Simulation summary

1. tetragonal SrLa₂ in I4/mmm, tetragonal: vdW-DF3-opt2 unit cell volume 240.5 Å³, number of atoms in the cell 6
2. hexagonal NiAl₂ in P6̄2m, hexagonal: r²SCAN unit-cell volume 118.0 Å³, number of formula units Z 3
3. rhombohedral TiTaSi₂ in R3̄m, rhombohedral: PET-OMat-S (machine-learned potential) conventional cell volume (hexagonal axes, Z = 3) 201.2 Å³, volume per atom 16.77 Å³
4. monoclinic Sc₆Bi₃TeSe₂ in C2/m, monoclinic: SevenNet-0 (machine-learned potential) unit cell volume (Z = 2) 589.9 Å³, volume per atom 24.58 Å³
5. monoclinic W₄TaMo₃ in Pm, monoclinic: PBE volume of the unit cell 132.5 Å³, number of formula units Z 1, volume per atom 16.56 Å³
6. hexagonal KO in P6̄2m, hexagonal: LAK unit cell volume (12 atoms) 215.0 Å³, volume per atom 17.92 Å³
7. CoAuCuIn in F-43m: LDA conventional cell volume 224.8 Å³, number of formula units Z 4
8. Ni2TiO4 in Fd-3m: r2SCAN+U unit cell volume (Z = 8) 582.4 Å³, volume per atom 10.40 Å³
9. cubic KAlSi in F4̄3m, cubic: PBEsol+D3(BJ) unit cell volume (12 atoms) 281.8 Å³
10. A15 Nb3Pt in Pm-3n: LDA cell volume 132.4 Å³, number of formula units Z 2, volume per atom 16.55 Å³
11. monoclinic InAlGaP₃ in Cm, monoclinic: PET-OMAD-S (machine-learned potential) cell volume 528.5 Å³, number of atoms in the cell 24
12. triclinic VCl₃ in P1̄, triclinic: r2SCAN+U unit cell volume (8 atoms) 197.4 Å³
13. monoclinic Sc₅SnTe₅ in C2/m, monoclinic: r2SCAN+rVV10 volume of the unit cell (22 atoms) 598.8 Å³
14. rhombohedral MgSeS in R3m, rhombohedral: HSE06+D3 cell volume (hexagonal axes, Z = 3) 193.7 Å³
15. monoclinic Ba₃Ta₂Se₉ in P2₁/c, monoclinic: PBE0 cell volume V 1641 Å³, number of atoms in the cell 56
16. Fr3InBi2 in Ibam: r2SCAN+rVV10 unit-cell volume (24 atoms) 1211 Å³, volume per atom 50.45 Å³